Calculated properties

BEEF-vdW predicts that barium ruthenium cadmium oxide (Ba2RuCdO6) (Fm-3m) has an average DOS within approximately ±0.2 eV of the Fermi level of 0.557 states/eV per atom, a spin polarisation of the electronic states near the Fermi level of 99.87 % and a maximum spin magnetic moment on a single atom of 1.301 μB.

GGA-PBEsol gives tin indium oxide (Sn3InO) (Pm-3m) (+2% biaxial strain in the (001) plane) an average DOS within approximately ±0.2 eV of the Fermi level of 0.397 states/eV per atom, a strain energy per atom of 6.322 meV/atom and a mean in-plane normal stress in the tension-positive convention of 2.170 GPa.

optB88-vdW gives titanium manganese phosphide (TiMn2P2) (I4/mmm) an average DOS within approximately ±0.2 eV of the Fermi level of 0.952 states/eV per atom.

HSE06 hybrid DFT predicts that scandium tin carbide (Sc6Sn2C) (Fm-3m) (on the lattice of Sc6Sn2O) has an average DOS within approximately ±0.2 eV of the Fermi level of 0.831 states/eV per atom.

MS-PBEl predicts that intermetallic Nb2Zn (P4/nmm) has an average DOS within approximately ±0.2 eV of the Fermi level of 0.906 states/eV per atom.

HSE06 hybrid DFT gives the (110) facet of palladium silver oxide (Pd4AgO8) (C2/m) (5.2 Å film) an average DOS within approximately ±0.2 eV of the Fermi level of 0.332 states/eV per atom.

rVV10 predicts that niobium telluride (NbTe2) (R3m) has an average DOS within approximately ±0.2 eV of the Fermi level of 1.030 states/eV per atom and a mean magnitude of the group velocity on the Fermi surface of 2.351 10⁵ m/s.

DFT-LDA gives Ta4Ti5 (I4/mmm) an average DOS within approximately ±0.2 eV of the Fermi level of 1.895 states/eV per atom.

optPBE-vdW predicts that VMn3Sn2C2 (P3m1) has an average DOS within approximately ±0.2 eV of the Fermi level of 0.541 states/eV per atom, a spin polarisation of the electronic states near the Fermi level of -40.60 % and a maximum spin magnetic moment on a single atom of 2.099 μB.

HSE06 hybrid DFT gives NbV3Mo2Si2 (Pmm2) (+1.5% uniaxial strain along [010], other dimensions held) an average DOS within approximately ±0.2 eV of the Fermi level of 0.309 states/eV per atom, a strain energy per atom of 4.252 meV/atom and a stress along the uniaxial loading direction (positive for tension) of 6.434 GPa.

HSE06 hybrid DFT predicts that intermetallic Zr3Co2Ga3 (P-62m) (+6.75% shear strain between [1-100] and [0001]) has an average DOS within approximately ±0.2 eV of the Fermi level of 0.269 states/eV per atom.

DFT-LDA predicts that silver thallium oxide (AgTlO2) (R-3m) (+3.6% biaxial strain in the (11-20) plane) has an average DOS within approximately ±0.2 eV of the Fermi level of 0.221 states/eV per atom, a mean magnitude of the group velocity on the Fermi surface of 2.482 10⁵ m/s, a strain energy per atom of 23.89 meV/atom and a mean in-plane normal stress in the tension-positive convention of 6.710 GPa.

DFT-LDA gives intermetallic Au3Cd (I4/mmm) (-2% uniaxial strain along [110]) an average DOS within approximately ±0.2 eV of the Fermi level of 0.300 states/eV per atom, a mean magnitude of the group velocity on the Fermi surface of 12.57 10⁵ m/s, a strain energy per atom of 2.725 meV/atom and a stress along the uniaxial loading direction (positive for tension) of -1.887 GPa.

r2SCAN+D3(BJ)-ATM predicts that intermetallic YbPd2Pt (P4/mmm) (+0.8% biaxial strain in the (001) plane) (remark: doubtful: the average over energy may be far from the value at the Fermi level itself, and can even change the other way) has an average DOS within approximately ±0.2 eV of the Fermi level of 4.449 states/eV per atom.

rVV10 predicts that CsCl-type LaSb (Pm-3m) has an average DOS within approximately ±0.2 eV of the Fermi level of 0.791 states/eV per atom and a mean magnitude of the group velocity on the Fermi surface of 3.145 10⁵ m/s.

TASK predicts that intermetallic HgLi2AcBi2 (P-3m1) has an average DOS within approximately ±0.2 eV of the Fermi level of 0.378 states/eV per atom.